DFT results

When the zinc carbide Zn$_2$C (P6$_3$/mmc) is calculated with r²SCAN (remark: without LO-TO splitting), the ω$_{max}$(Γ) is 450 cm⁻¹. We ran r2SCAN+rVV10 on the (100) surface plane of vanadium oxide V$_2$O$_5$ (Pnma) (terminated by O over VO$_2$) and found that its surface energy σ is 0.20 J m⁻². When the scandium zinc tin oxide Sc$_2$ZnSnO$_6$ (R3) (-1% [0001] uniaxial strain) is calculated with PBEsol, the lowest Γ-point phonon frequency excluding acoustic modes (imaginary reported as negative) is 115.6 cm⁻¹, the mean clamped-ion dielectric constant is 4.755, the mean long-wavelength refractive index is 2.181 and the birefringence (n$_e$ − n$_o$) is -0.069. When Cu$_5$Al$_4$ intermetallic (I4/mmm) (-3% [100] uniaxial strain) is calculated with MACE-MPA-0 (machine-learned potential), the ΔE vs. the undeformed cell is 5.020 meV atom⁻¹ and the axial stress under uniaxial loading (tensile positive) is -4.299 GPa. When Cu1 La1 O8 S2 (P$\bar{3}$m1) is calculated with HSE06, the calculated direct gap E$_g$^dir is 4.02 eV and the calculated band gap including spin-orbit coupling is 3.90 eV. We ran PBEsol + spin-orbit coupling on 1T-RhTe2 (P-3m1) and found that its T$_c$ using a Morel–Anderson pseudopotential μ* of 0.10 is 2.6 K and its T$_c$ using a Morel–Anderson pseudopotential μ* of 0.16 is 1.1 K. We ran r²SCAN on a randomly substituted solid solution of Fe$_{1.5}$Co$_{0.5}$B (I4/mcm) and found that its mixing energy is -7.1 meV atom⁻¹, its mixing enthalpy interaction parameter is -0.056 eV per shared site, its total spin moment per atom is 1.40 μB/atom, its ρ is 7.63 g/cm3 and its excess volume over the linear Vegard interpolation between end members is -0.2 %. When a defect pair of substitutional Ta on the Hf site and substitutional Y on the Zr site (Ta$_\text{Hf}$–Y$_\text{Zr}$) in ordered Hf$_{0.5}$Zr$_{0.5}$O$_2$ (Pc) (modeled as an ordered alloy) is calculated with HSE06 (remark: some electrons of Ta_Hf–Y_Zr(-3) may be the host's own), the metastable (−3/−2) thermodynamic transition level above the valence band edge is 5.15 eV and the metastable (−3/−2) thermodynamic transition level below the conduction band edge is 0.43 eV. When C$_{20}$H$_{15}$Br$_2$NO (P$\bar{1}$) is calculated with r2SCAN+rVV10 shifted to the HSE06 gap, the refractive index in the long-wavelength limit is 1.89, the ε$_∞$ is 3.56, the refractive index at 589 nm is 1.99, the birefringence in the long-wavelength limit is 0.293, the birefringence at a wavelength of 589 nm is 0.404 and the constringence is 8.8. When the vanadium molybdenum selenide V$_2$MoSe$_6$ (C2/m) is calculated with r2SCAN+rVV10, the magnetic moment is 0.00 μB/atom. We ran r²SCAN on As2 Cl1 Nd5 O10 (C2/m) and found that its shear elastic modulus is 40.7 GPa, its Young's modulus (Y) is 108 GPa, its lateral contraction ratio ν is 0.32, its ρ is 6.15 g/cm3, its bulk modulus of elasticity is 95.0 GPa and its A$_U$ is 1.6. We ran CAM-B3LYP on MgZrIrAl intermetallic (F$\bar{4}$3m) (lattice parameters set to MgZrIrIn values) and found that its lowest Γ-point phonon frequency excluding acoustic modes (imaginary reported as negative) is 120.8 cm⁻¹. When the yttrium uranium oxide Y$_2$UO$_6$ (Immm) is calculated with HSE06, the calculated bandgap is 3.09 eV. We ran r²SCAN on a neutral vacant Sr site (Va$_\text{Sr}$) (11-fold site) in Si1 Sn2 Sr6 (P31m) (27 atoms per supercell) and found that its maximum atomic displacement in the host lattice is 3.186 Å. When S1 Sb2 Te2 (R$\bar{3}$m) (temperature: 600, bands: hse06) is calculated with Boltzmann transport at a constant relaxation time (r2SCAN's bands fitted to HSE06's, with spin-orbit coupling), the undoped Seebeck coefficient at 600 K is 33 uV/K. When TaPt$_6$Ga intermetallic (P4/mmm) is calculated with r²SCAN, the V/N is 15.4 Å³ per atom.